Simulation summary

PBEsol run on InAl₆ (space group C2/m) finished: conventional cell volume = 246.8 Å³, number of atoms in the cell = 14
PBEsol run on Rb₂FeF₅ (space group P4/mmm) finished: conventional cell volume (8 atoms) = 151.1 Å³, volume per atom = 18.89 Å³
PBE run on MnFe₄Pd₂Ni₃ (space group P4mm) finished: conventional cell volume = 125.7 Å³, number of formula units Z = 1, volume per atom = 12.57 Å³
r2SCAN-L run on Mg₂Cu₃Si (space group R3̄m) finished: conventional cell volume (hexagonal axes) = 252.7 Å³, number of atoms in the cell = 18
r2SCAN run on Ca₅LaPt₆ (space group Cmmm) finished: conventional cell volume = 516.0 Å³, number of formula units Z = 2
PBEsol run on MgAgAs-type ScAuSn finished: conventional cell volume = 264.5 Å³, number of atoms in the cell = 12
HSE06 run on HfTiNi₂Si₂ (space group R3m) finished: conventional cell volume (hexagonal axes) = 267.5 Å³, number of formula units Z = 3
MACE-MPA-0 (machine-learned potential) run on Sr₂BiNbO₆ (space group I4/m) finished: conventional cell volume (Z = 2) = 307.7 Å³